Simulation summary

| formula | symmetry | case | theory | remark | result | experiment |
|---|---|---|---|---|---|---|
| LaZnPO | P4/nmm, no. 129 | - | r2SCAN+rVV10 | - | ρ_calc 5.84 g/cm³; decomposition energy (negative if stable) -114 meV per atom; cohesive energy of the solid 5.18 eV/atom | - |
| La2OSe2 | P2_1/c, no. 14 | - | r2SCAN+rVV10 | - | ρ_calc 6.13 g/cm³; decomposition energy (negative if stable) 0 meV per atom; cohesive energy of the solid 6.24 eV/atom | - |
| Sc2WO5 | Pmm2, no. 25 | - | DFT-r2SCAN | - | ρ_calc 5.78 g/cm³; decomposition energy (negative if stable) 265 meV per atom; cohesive energy of the solid 6.73 eV/atom; electronic DOS g(EF) 0.26 per eV per atom | - |
| melt-quenched amorphous Si–Al–O–N (38.1 at.% Si, 3.3 at.% Al, 13.5 at.% O and 45.1 at.% N) | - | - | r2SCAN+rVV10 | a learned potential made the glass | volumetric mass density 2.939 g/cm³; Young's modulus 219 GPa; average cation coordination number 4.02; bond length (mean) 1.732 Å; ΔEf -1.46 eV/atom | - |
| AlAsO4 | Cmmm, no. 65 | - | DFT-r2SCAN | - | ρ_calc 5.13 g/cm³; decomposition energy (negative if stable) 11 meV per atom; cohesive energy of the solid 5.14 eV/atom | AlAsO4 (alarsite, P3121): density = 3.32 g/cm³ |
| Al3VO6 | R-3, no. 148 | - | DFT-r2SCAN | - | ρ_calc 4.27 g/cm³; decomposition energy (negative if stable) 18 meV per atom; cohesive energy of the solid 6.38 eV/atom | - |
| melt-quenched amorphous Si22.4Mg12.5Al3O62 | - | - | r2SCAN+rVV10 | a learned potential made the glass | density d 2.65 g/cm³ | - |
| V2CoRuAs2 | P2_1/m, no. 11 | - | DFT-r2SCAN | - | ρ_calc 8.27 g/cm³; decomposition energy (negative if stable) 26 meV per atom; cohesive energy of the solid 4.79 eV/atom | - |
| Ti2TaWMo2Co2 | Pmm2, no. 25 | 1/1 SL | DFT-PBEsol | - | ρ_calc 11.05 g/cm³; average nearest-neighbor distance 2.639 Å; unit cell dimension a 3.156 Å; cell length b 4.262 Å; lattice constant c 8.608 Å; W–neighbour distance averaged over the 14 closest atoms 2.826 Å | - |
| ZrCu5 | F-43m | - | DFT-r2SCAN | - | ρ_calc 8.55 g/cm³; decomposition energy (negative if stable) 1 meV per atom; cohesive energy of the solid 4.33 eV/atom; electronic DOS g(EF) 0.63 per eV per atom | - |
| NdPt3B | P4mm, no. 99 | - | DFT-r2SCAN | - | ρ_calc 14.99 g/cm³; decomposition energy (negative if stable) -42 meV per atom; electronic DOS g(EF) 0.12 per eV per atom | - |
| CoGe | P-62m, no. 189 | non-spin-polarized | DFT-r2SCAN | - | ρ_calc 8.09 g/cm³; cohesive energy of the solid 4.38 eV/atom; electronic DOS g(EF) 0.271 per eV per atom | CoGe (Ni3Sn4 type, C2/m): density = 8.24 g/cm³ (pycnometric) |